Simulation summary

compound; symmetry; functional; calculated energy gap [eV]
Au4Pd3Mg2; C2/m; DFT (r2SCAN); 0.00